DFT results

DFT (r2SCAN) gives Au₂Si₂Y in I4/mmm a lowest optical phonon at the zone centre (negative if imaginary) of 44.38 cm⁻¹, a mean linear thermal expansion coefficient at 300 K of 13.91 10⁻⁶/K, a mean Grüneisen parameter at 300 K of 2.509, a heat capacity at constant pressure at 300 K of 120.05 J/(mol K) and an entropy at 298.15 K of 187.80 J/(mol K). DFT (PBEsol) gives LiNa₂Pb in F-43m a lowest optical phonon at the zone centre (negative if imaginary) of 104.2 cm⁻¹, a mean linear thermal expansion coefficient at 300 K of 40.46 10⁻⁶/K, a mean Grüneisen parameter at 300 K of 1.477, a heat capacity at constant pressure at 300 K of 102.28 J/(mol K) and an entropy at 298.15 K of 168.84 J/(mol K). DFT (PBEsol) gives CaN₂Zr in R-3m a lowest optical phonon at the zone centre (negative if imaginary) of 145.8 cm⁻¹, a mean linear thermal expansion coefficient at 300 K of 8.682 10⁻⁶/K, a thermal expansion coefficient across the c axis at 300 K of 8.616 10⁻⁶/K, a thermal expansion coefficient along the c axis at 300 K of 8.814 10⁻⁶/K, a mean Grüneisen parameter at 300 K of 1.803 and a heat capacity at constant pressure at 300 K of 80.40 J/(mol K). DFT (r2SCAN) gives BeCdGe2P4 in I-4 a lowest optical phonon at the zone centre (negative if imaginary) of 95.72 cm⁻¹, a mean linear thermal expansion coefficient at 300 K of 5.410 10⁻⁶/K, a mean Grüneisen parameter at 300 K of 0.752, a heat capacity at constant pressure at 300 K of 169.92 J/(mol K) and an entropy at 298.15 K of 194.88 J/(mol K). DFT (PBEsol) gives In2Al2PAs3 in P-4m2 a lowest optical phonon at the zone centre (negative if imaginary) of 54.89 cm⁻¹, a mean linear thermal expansion coefficient at 300 K of 4.402 10⁻⁶/K, a mean Grüneisen parameter at 300 K of 0.576, a heat capacity at constant pressure at 300 K of 181.84 J/(mol K) and an entropy at 298.15 K of 253.36 J/(mol K). DFT (r2SCAN) predicts that OsSb₂ in Pnnm has a lowest optical phonon at the zone centre (negative if imaginary) of 98.75 cm⁻¹, a mean linear thermal expansion coefficient at 300 K of 6.124 10⁻⁶/K, a mean Grüneisen parameter at 300 K of 1.396, a heat capacity at constant pressure at 300 K of 71.70 J/(mol K) and an entropy at 298.15 K of 102.39 J/(mol K). DFT (PBEsol) gives CuInNi₂ in P4/mmm a lowest optical phonon at the zone centre (negative if imaginary) of 125.4 cm⁻¹, a mean linear thermal expansion coefficient at 300 K of 13.48 10⁻⁶/K, a mean Grüneisen parameter at 300 K of 2.146, a heat capacity at constant pressure at 300 K of 97.84 J/(mol K) and an entropy at 298.15 K of 132.60 J/(mol K). DFT (PBEsol) gives AsIrSb in P2₁/c a lowest optical phonon at the zone centre (negative if imaginary) of 86.84 cm⁻¹, a mean linear thermal expansion coefficient at 300 K of 6.029 10⁻⁶/K, a mean Grüneisen parameter at 300 K of 1.393, a heat capacity at constant pressure at 300 K of 70.62 J/(mol K) and an entropy at 298.15 K of 94.17 J/(mol K). PET-OMAD-S (machine-learned potential) predicts that HfPdSi in Pnma has a lowest optical phonon at the zone centre (negative if imaginary) of 104.4 cm⁻¹, a mean linear thermal expansion coefficient at 300 K of 8.878 10⁻⁶/K, a mean Grüneisen parameter at 300 K of 1.841, a heat capacity at constant pressure at 300 K of 69.21 J/(mol K) and an entropy at 298.15 K of 91.05 J/(mol K). PET-OMAD-S (machine-learned potential) gives PtTa in P4/nmm a lowest optical phonon at the zone centre (negative if imaginary) of 109.4 cm⁻¹, a mean linear thermal expansion coefficient at 300 K of 6.779 10⁻⁶/K, a mean Grüneisen parameter at 300 K of 2.013, a heat capacity at constant pressure at 300 K of 48.84 J/(mol K) and an entropy at 298.15 K of 78.02 J/(mol K). PET-OMAD-S (machine-learned potential) gives CaMg₃O₄ in Cmmm a lowest optical phonon at the zone centre (negative if imaginary) of 203.5 cm⁻¹, a mean linear thermal expansion coefficient at 300 K of 12.49 10⁻⁶/K, a mean Grüneisen parameter at 300 K of 1.674, a heat capacity at constant pressure at 300 K of 160.08 J/(mol K) and an entropy at 298.15 K of 130.24 J/(mol K). DFT (PBEsol) gives PtGaGe in F-43m a lowest optical phonon at the zone centre (negative if imaginary) of 162.4 cm⁻¹, a mean linear thermal expansion coefficient at 300 K of 10.26 10⁻⁶/K, a mean Grüneisen parameter at 300 K of 1.772, a heat capacity at constant pressure at 300 K of 73.71 J/(mol K) and an entropy at 298.15 K of 114.69 J/(mol K).